B3 BeS: theory against experiment

Entropy at 300 K. Calculations give 30.14 J/(K mol BeS) with PBEsol, 30.36 J/(K mol BeS) with PBE and 30.68 J/(K mol BeS) with PET-OMAD-S (machine-learned potential). In the lab it is 34 J/(mol K) (standard entropy, 298 K), 33.5 J/(mol K) (standard entropy, cubic, 298 K), 8.4 cal/(mol K) (standard entropy, 298 K) and 8 cal/(mol K) (standard entropy, 298 K).

Heat capacity at 300 K. Calculations give 36.6 J/(K mol BeS) with r2SCAN, quasi-harmonic to first order, at constant pressure, with the electrons' part, if any, 36.6 J/(K mol BeS) with r2SCAN, 36.58 J/(K mol BeS) with PBE, 36.38 J/(K mol BeS) with PET-OMAD-S (machine-learned potential), 36.4 J/(K mol BeS) with PBEsol, quasi-harmonic to first order, at constant pressure, with the electrons' part, if any, 36.14 J/(K mol BeS) with PBEsol and 36.4 J/(K mol BeS) with r2SCAN+rVV10, quasi-harmonic to first order, at constant pressure, with the electrons' part, if any. In the lab it is 34 J/(mol K) (heat capacity, 298 K), 7.961 cal/(mol K) (heat capacity, 298 K) and 34.1 J/(mol K) (heat capacity, 298 K).